Simulation summary

With r2SCAN with HSE06 band edges, we obtain for a Si atom occupying a Ga lattice site in copper gallium aluminum oxide Cu2GaAlO4 [P-3m1] (in the growth that favours it most) an E_form (EF at midgap) of 1.48 eV.